At the r2SCAN+rVV10 level, C13H18Cl2FeN4O (P1, No. 1) shows a shear modulus of 5.7 GPa, a Young's modulus of 15.3 GPa, a transverse contraction ratio of 0.33, a ρ of 1.59 g cm⁻³, an incompressibility K of 14.5 GPa and an AU of 1.7.
According to DFT-r2SCAN, Sr3CaIr2O9 (P21/c, No. 14) has a shear modulus of 63.4 GPa, a Young's modulus of 166 GPa, a transverse contraction ratio of 0.31, a ρ of 6.98 g cm⁻³, an incompressibility K of 146 GPa and an AU of 0.35.
At the r2SCAN+U level, AlMo5O9 (P-3, No. 147) shows a shear modulus of 73 GPa and a Young's modulus of 195 GPa.
According to DFT-r2SCAN, strontium metavanadate (C2/c, No. 15) has a shear modulus of 10.9 GPa, a Young's modulus of 29.1 GPa, a transverse contraction ratio of 0.33, a ρ of 2.98 g cm⁻³, an incompressibility K of 28.0 GPa and an AU of 11.